First-principles data

Crystal, Space group, Functional, Result
Sc2N, R-3m, r²SCAN, net moment per formula unit 0.00 μB
BaCdOSe, P6₃mc, r²SCAN, total magnetic moment 0.00 μB/formula unit